crystal	symmetry	theory	result
B2 FeSi	-	PBEsol+DMFT	maximum dynamically screened moment of a d shell in the paramagnetic state 0.121 μB; largest instantaneous d-shell magnetic moment 1.552 μB
Cu2GeO4	C2/m	r²SCAN+U	atomic volume 10.7 Å³/atom
AlTi3N4	Pm-3m	r²SCAN	atomic volume 9.3 Å³/atom
Cd4S3Se	I4/mmm	LAK	atomic volume 22.2 Å³/atom